r2SCAN+rVV10 run on CdCl₂ [R3̄m] finished: magnetic moment per formula unit = 0.00 μB
r2SCAN meta-GGA run on LaFeMnSi₂ [I4̄m2] (remark: doubtful; other calculations of this phase find no net moment) finished: magnetic moment = 2.10 μB/formula unit
DFT (PBE) run on W₂IrCo₂B₅ [Imm2] (remark: another spin order may be lower) finished: total magnetic moment per formula unit = 1.03 μB
r2SCAN meta-GGA run on K2Li2IrO4 [C2/m] finished: net magnetic moment = 1.00 μB per formula unit
r2SCAN meta-GGA run on Hf2Ga3 [Fdd2] finished: total magnetic moment = 0.00 μB per formula unit
r2SCAN meta-GGA run on Ba₂CeTa₂N₆ [I4/mmm] finished: total spin moment = 0.00 μB per formula unit
r2SCAN meta-GGA run on rock-salt HfN [Fm-3m] finished: total magnetic moment per formula unit = 0.00 μ_B
r2SCAN meta-GGA run on Cu₃Mg₂TaO₆ [C2/m] finished: net magnetic moment = 0.00 μB per formula unit
r2SCAN+rVV10 run on marcasite-type OsP₂ finished: magnetic moment = 0.00 μB per formula unit
vdW-DF3-opt2 run on GdPd [Cmcm] (remark: in its own antiferromagnetic order) finished: magnetic moment = 0.00 μB per formula unit
r2SCAN+U run on brownmillerite Sr₂MnGaO₅ finished: total spin moment = 0.00 μB per formula unit
r2SCAN meta-GGA run on LiMgH₃ [R32] finished: total magnetic moment per formula unit = 0.00 μB
r2SCAN meta-GGA run on Na₂Mo₃O₁₀ [Fmm2] finished: total spin moment = 0.00 μB per formula unit
r2SCAN meta-GGA run on La2Co17 [R-3m] finished: net magnetic moment = 28.63 μB per formula unit
r2SCAN+rVV10 run on RbAlC [C2/m] finished: net magnetic moment = 0.00 μB per formula unit
r2SCAN meta-GGA run on Sr₃IrO₆ [P2₁/c] finished: total spin moment per formula unit = 0.00 μB